Calculated properties

formula	space group	theory	result
Co3Ir	P-6m2	HSE06	conventional cell volume (4 atoms) 51.26 Å³
LaSeBr	#129	LDA	volume of the conventional unit cell 156.9 Å³; number of formula units Z 2; volume per atom 26.14 Å³
Na3LaCl6	#146	PBEsol+SOC	volume of the conventional unit cell (hexagonal axes, Z = 3) 814.7 Å³
W3Zr2N5	#166	MACE-MPA-0 (machine-learned potential)	unit-cell volume (hexagonal axes, 30 atoms) 335.2 Å³; volume per atom 11.17 Å³